Al40O60 glass (at.%), holes trapped by the film itself, mean across sites by HSE06 (remark: this method failed its lab check; a learned potential made the glass) → transition level above valence band (+2/+1) 0.29 eV, transition level below conduction band (+2/+1) 5.18 eV, transition level above valence band (+1/0) 0.62 eV, transition level below conduction band (+1/0) 4.85 eV, transition level above valence band (+2/0) 0.45 eV, transition level below conduction band (+2/0) 5.01 eV
Bi2Ba2O7 in #74 by r2SCAN → gap slope with pressure 32.8 meV/GPa, computed gap slope with log volume -3.66 eV, computed least direct gap slope with log volume -4.42 eV, hydrostatic bulk modulus 112 GPa
CsTlB2Cl8 in R-3 by r2SCAN+rVV10 shifted to the HSE06 gap → refractive index at long wavelengths 1.73, electronic permittivity 3.00, refractive index at 589 nm 1.76, birefringence at long wavelengths 0.007, birefringence at 589 nm 0.008, Abbe number 41
Ru2CaSb2 in #139 by r2SCAN → computed band gap 0.00 eV
half-Heusler PtScSb, neutral Sc vacancy, under scandium-rich conditions by r2SCAN → formation energy 3.58 eV
Nb6FePd in I4/mmm by r2SCAN → largest spin moment within a sphere 2.55 μB
Ni2CuF6 in #136 by r2SCAN+U → volume 11.1 Å³ per atom
Ca2Au4ZnSi3 in P-4m2 by r2SCAN → mean Bader basin volume (Ca) 13.8 Å³, mean Bader basin volume (Au) 25.2 Å³, mean Bader basin volume (Zn) 14.2 Å³, mean Bader basin volume (Si) 16.1 Å³
Al2PtNi in #123 by r2SCAN → electrons per atom (filled shells, Ni 3d) 9.0, band centre from the Fermi level (filled shells, Ni 3d) -2.18 eV, electrons per atom (filled shells, Pt 5d) 9.1, band centre from the Fermi level (filled shells, Pt 5d) -4.77 eV, electrons per atom (filled shells, Al 3p) 2.3, band centre from the Fermi level (filled shells, Al 3p) -4.93 eV
AlIn2SbSe6 in #15 by r2SCAN+rVV10 → computed least direct gap with spin-orbit coupling 1.46 eV
PdTiSi in #11 by r2SCAN → interband ε2 (3 eV) 14, interband ε2 (5 eV) 9.2
Ti2CuAl3 in R-3m by r2SCAN → unscreened plasma energy of free electrons 3.48 eV, least unscreened plasma energy over polarisations 3.33 eV, lowest plasmon 17.05 eV, plasmonic quality −ε1/ε2 at 633 nm 0.02, sunlight absorbed by an opaque piece 44 %, daylight through a 10 nm film 25 %
FeNaCs2H6 in #164 by r2SCAN → formation energy -0.20 eV per atom
Cs3SnGe2Cl9 in P-3m1 by r2SCAN+rVV10 → computed band gap 0.83 eV
Cu2RhMg in #123 by r2SCAN → lattice constant a 3.704 Å, lattice constant c 3.859 Å
HgInAt4 in I-4 by r2SCAN → volume 47.8 Å³ per atom